Calculated properties

r²SCAN+rVV10 gives RbK2CdBr5 (space group No. 140) an E_above_hull of 32 meV/atom, a cohesive energy Ec of 2.93 eV atom⁻¹ and a density ρ of 3.78 g/cm^3. r²SCAN predicts that the (110) surface of diopside (CaMgSi2O6) (space group C2/c) (ending in O (out of SiO2) over SiO (out of SiO2) and O) has a surface energy γ of 1.15 J m⁻². r²SCAN gives Sr2BiIn3O8 (space group R3m) an ordinary index of refraction no (E ⊥ c) of 2.050 and an index of refraction for c-polarized light of 2.004. r²SCAN predicts that BaZn3(CO3)4 (space group No. 155) (remark: has imaginary modes) has an electronic part of the relative permittivity (εel) of 3.06, a refractive index of 1.75, a birefringence Δn of 0.187, a normal-incidence reflectance below the band gap of 0.074, an electronic polarizability of 21.3 Å³ per formula unit and a maximum polar-mode LO frequency ωLO of 1608 1/cm. r²SCAN predicts that Y2TiS5 (space group No. 62) has a pressure coefficient of the band gap dE_g/dP of -2.3 meV/GPa, a calculated band gap volume deformation potential of 0.20 eV, a calculated direct band gap deformation potential ∂Eg,dir/∂ln V of 0.26 eV and a bulk modulus (K) of 89.6 GPa. r²SCAN predicts that the neutral Ba vacancy (VBa) in ordered Ba0.5Sr0.5Zn2 (space group No. 71) (in the barium-rich limit) has an unrelaxed formation energy E_f of 2.60 eV. HSE06 gives a defect pair of the Si vacancy and S at the O position (VSi–SO) in alpha-quartz SiO2 (space group No. 154) a (0/2+) defect level above the top of the valence band of 3.84 eV, a (0/2+) defect level below the bottom of the conduction band of 3.95 eV, a (2−/0) defect level above the top of the valence band of 5.43 eV and a (2−/0) defect level below the bottom of the conduction band of 2.35 eV. r²SCAN gives L21 LaCu2In a g(EF) of 0.35 per eV per atom. r²SCAN+DMFT at 600 K gives CsSmMnSe3 (space group Cmcm) (remark: 4f levels left out) a magnetic-ion share of the DMFT DOS at the gap edge where that share is smaller (0 if gapless or if a wide band sets the gap) of 21 %. HSE06+SOC predicts that hole transport in YbMg2Sb2 (space group No. 164) has a thermoelectric power (TEP) at 300 K with doping of 1e+18 per cubic centimetre of 320 μV/K, a thermoelectric power (TEP) at 300 K with doping of 1e+19 per cubic centimetre of 151 μV/K, a thermoelectric power (TEP) at 300 K with doping of 1e+20 per cubic centimetre of 64 μV/K and a thermoelectric power (TEP) at 300 K with doping of 1e+21 per cubic centimetre of 37 μV/K. r²SCAN gives Ca3Pd4Sn7 (space group C2/m) a density of states at the Fermi level with spin-orbit coupling of 0.41 per eV per atom. r²SCAN gives Ba2CaReO6 (space group No. 2) (remark: has imaginary modes) a softest phonon mode frequency (negative if unstable) of -261 1/cm. rVV10 predicts that a two-dimensional (2D) nanosheet of NiSe (space group No. 164) (2-layer-thick film) has a cleavage energy of 0.49 J m⁻². optB86b-vdW predicts that Ru2Pt3 (space group No. 166) (+2.4% biaxial strain parallel to (0001)) has a density of states within about 0.2 eV of the Fermi energy of 1.183 states/eV per atom. r²SCAN predicts that FeRu5Si4 (space group No. 123) (remark: not the ground state) has a Debye temperature derived from elastic moduli of 493.9 K. r²SCAN predicts that ZrZn (space group No. 221) has a ħω_max of 31 meV.